DFT results

With r2SCAN+rVV10, we obtain for the cesium mercury palladium chloride Cs2HgPdCl6 (space group Fm-3m) a net spin moment of 0.00 μ_B/atom.
With r2SCAN+rVV10, we obtain for the lutetium telluride Lu7Te (space group Cmcm) a net spin moment of 0.00 μ_B/atom.